Simulation summary

hybrid DFT (HSE06) predicts that C on the P site in CdZnSi2P4 (I-4) has a charge-state transition level (+1/-1) referenced to the VBM of 0.14 eV and a charge-state transition level (+1/-1) under the CBM of 1.99 eV.